Simulation summary

At the r2SCAN+rVV10 level, Cu2O6Se3 (P-1) shows an effective hole mass along a direction 3 degrees from the crystallographic b axis of 3.1 m₀, a m_h at 2° to the (100) plane normal of 6.6 m₀ and a hole mass 3° off the ab-plane normal of 44 m₀.
According to r2SCAN, As4CuIr3Sr2 (P-4m2) has a bandgap calculated with spin–orbit coupling (SOC) of 0.00 eV.
According to r2SCAN, CGaV2 MAX phase has a combined compliance S11 + S12 (0 K) of 3.06 1/TPa, a s13(0 K) of -1.18 1/TPa and a s33(0 K) of 4.01 1/TPa.
According to r2SCAN, InPt2Sr (R-3m) has an optical absorption per unit volume of a small spherical particle in water between 400 and 700 nm of 26 μm²/μm³ and an optical absorption per unit volume of a small spherical particle in water between 700 and 1350 nm of 5.2 μm²/μm³.